Calculated properties

tetragonal SnBe$_2$GeP$_4$ [I$\bar{4}$] (-0.5% isotropic strain within the (001) plane) was studied in DFT (PBEsol) (remark: without LO-TO splitting), where its highest-frequency Γ mode without LO–TO splitting equals 622 cm⁻¹.